First-principles data

GaGePS (space group P3m1) was studied in HSE06+D3(BJ), where its unit cell volume equals 83.57 Å³ and its number of atoms in the cell equals 4.
Within r2SCAN meta-GGA, CsLi$_3$O$_2$ (space group P6$_3$/mmc) is found to have a unit cell volume (12 atoms) of 175.4 Å³ and a volume per atom of 14.62 Å³.
Within DFT-LDA, AlLaO$_6$SrTi (space group F$\bar{4}$3m) is found to have a unit cell volume of 439.2 Å³ and a number of atoms in the cell of 40.
Within r2SCAN meta-GGA, Ca2Cu5Al12 (space group R-3m) is found to have a unit cell volume (hexagonal axes) of 925.7 Å³ and a number of formula units Z of 3.
Within PET-OMat-S (machine-learned potential), fluorite-type magnesium hydride is found to have a unit cell volume (12 atoms) of 105.6 Å³ and a volume per atom of 8.804 Å³.
L10 NiZn was studied in r2SCAN+rVV10, where its unit cell volume equals 22.86 Å³ and its number of formula units Z equals 1.
MoRu7 (space group P-6m2) was studied in HSE06 hybrid DFT, where its unit cell volume (8 atoms) equals 107.7 Å³.
Within r2SCAN meta-GGA, Al$_3$CrSc$_2$ (space group P6$_3$/mmc) is found to have a unit cell volume of 215.4 Å³ and a number of formula units Z of 2.
Within r2SCAN meta-GGA, Cr$_2$MoRh$_6$W (space group Amm2) is found to have a unit cell volume (20 atoms) of 278.0 Å³.
Within DFT (PBEsol), CMoTi (space group R3m) is found to have a unit cell volume (hexagonal axes, Z = 3) of 111.9 Å³.
Ti5Fe4Ga (space group P4/mmm) was studied in r2SCAN meta-GGA, where its unit cell volume (Z = 1) equals 132.4 Å³ and its volume per atom equals 13.24 Å³.
Within r2SCAN meta-GGA, CsO$_8$P$_2$Re (space group P$\bar{3}$) is found to have a unit cell volume of 190.0 Å³ and a number of formula units Z of 1.
Ca2Ta2O7 (space group C2/m) was studied in HSE06 hybrid DFT, where its unit cell volume equals 355.8 Å³ and its number of formula units Z equals 2.
Within r2SCAN meta-GGA, Hf19Os25Ga11 (space group I4) is found to have a unit cell volume of 1776 Å³ and a number of atoms in the cell of 110.
Y4SbBi3 (space group Pm-3m) was studied in DFT (PBE), where its unit cell volume (Z = 1) equals 249.4 Å³.
Within PBE+D3(BJ), Ga4TeSeS2 (space group P3m1) is found to have a unit cell volume of 391.7 Å³ and a number of formula units Z of 2.